Computed values

Crystal & Functional & Remark & Valence band step from GdNbO$_{4}$ to RbCl [eV] & Conduction band step from GdNbO$_{4}$ to RbCl [eV] \\
\hline
Fm-3m RbCl(100) on C2/c GdNbO4(110) & r2SCAN+rVV10 with HSE06 band edges & 4f levels left out & -0.763 & 0.342 \\